La$_6$InGe$_2$S$_{14}$ (P3, No. 143) / r²SCAN / Ge 4s PDOS per atom integrated over occupied states 1.3 / occupied Ge 4s band center relative to the Fermi level -10.92 eV / Ge 4p PDOS per atom integrated over occupied states 2.1 / S 3p PDOS per atom integrated over occupied states 4.6 / occupied S 3p band center relative to the Fermi level -4.17 eV
Ca$_2$InGaTe$_5$ (Cmc2$_1$, No. 36) / r2SCAN+rVV10 / Te 5s PDOS per atom integrated over occupied states 1.8 / DOS-weighted average of E − E$_{VBM}$ over occupied Te 5s states -10.65 eV / Te 5p PDOS per atom integrated over occupied states 4.7 / DOS-weighted average of E − E$_{VBM}$ over occupied Te 5p states -2.05 eV
C$_{34}$H$_{26}$Co$_2$N$_8$O$_{10}$ (P-1, No. 2) / r2SCAN+rVV10 / N 2p PDOS per atom integrated over occupied states 3.3 / DOS-weighted average of E − E$_{VBM}$ over occupied N 2p states -5.96 eV / H 1s PDOS per atom integrated over occupied states 0.6 / DOS-weighted average of E − E$_{VBM}$ over occupied H 1s states -7.14 eV
C$_2$H$_8$MnN$_{10}$ (P2$_1$, No. 4) / r2SCAN+rVV10 / H 1s PDOS per atom integrated over occupied states 0.5 / DOS-weighted average of E − E$_{VBM}$ over occupied H 1s states -6.22 eV